{"compound": "NBrCl", "space_group": "P-1", "method": "r²SCAN+rVV10", "electrons per atom (filled shells, N 2p)": 3.0, "band centre from the valence band top (filled shells, N 2p) [eV]": -5.06, "electrons per atom (filled shells, Br 4p)": 4.8, "band centre from the valence band top (filled shells, Br 4p) [eV]": -1.92, "electrons per atom (filled shells, Cl 3p)": 5.0, "band centre from the valence band top (filled shells, Cl 3p) [eV]": -2.86}
{"compound": "La4Bi2SbAs", "space_group": "P2/m", "method": "r²SCAN+rVV10", "states at the Fermi level [per eV per atom]": 0.071}
{"compound": "AgHg2BSe4", "space_group": "I-4", "method": "r²SCAN+rVV10", "vibrational free energy (50 K) [meV/atom]": 28, "vibrational free energy (100 K) [meV/atom]": 20, "vibrational free energy (200 K) [meV/atom]": -8, "vibrational free energy (298 K) [meV/atom]": -47, "vibrational free energy (600 K) [meV/atom]": -208, "vibrational free energy (1000 K) [meV/atom]": -480}
{"compound": "TiMoAl2", "space_group": "Imm2", "system": "(010) surface, 6.3 Å film", "method": "r²SCAN", "remark": "doubtful: the average over energy may be far from the value at the Fermi level itself, and can even change the other way", "density of states within about 0.2 eV of the Fermi level [states/eV per atom]": 0.713}
{"compound": "NiSb3O6", "space_group": "P-3", "method": "r²SCAN+U+rVV10", "largest atomic moment [μB]": 1.70, "magnetisation [T]": 0.00, "lead of parallel spins over the best other order [meV per magnetic atom]": -12}
{"compound": "CdAl4Sb4S", "space_group": "R3m", "system": "interstitial H", "method": "HSE", "transition level above valence band (+1/-1) [eV]": 0.62, "transition level below conduction band (+1/-1) [eV]": 0.73}
{"compound": "TaCo6Ag5", "space_group": "Cmmm", "method": "GGA-PBEsol", "volume [Å³ per atom]": 13}
{"compound": "Sn4SiGe3", "space_group": "Pmm2", "system": "+2.25% shear strain between [001] and [100]", "method": "GFN1-xTB (tight binding)", "lowest optical phonon at the zone centre (negative if imaginary) [cm⁻¹]": 14.76}
{"compound": "Al2Si4O10(O2)", "space_group": "P-1", "method": "r²SCAN+rVV10", "remark": "without LO-TO splitting", "top optical phonon [cm⁻¹]": 1126}
{"compound": "Ti2MnCoIr2Ga2", "space_group": "P-4m2", "method": "r²SCAN", "elastic constant (C11) [GPa]": 316, "elastic constant (C12) [GPa]": 76.0, "elastic constant (C13) [GPa]": 164, "elastic constant (C33) [GPa]": 204, "elastic constant (C44) [GPa]": 125, "elastic constant (C66) [GPa]": 43.0}
{"compound": "CoSi on top of CdTe(110)", "method": "r²SCAN", "interface energy [J/m²]": 1.78}
{"compound": "PbSe2", "space_group": "Pnma", "method": "MACE-MPA-0 (machine-learned potential)", "remark": "doubtful: it relaxed to a cell whose proportions differ from the given one's by over 8%", "energy of formation [eV per atom]": -0.3}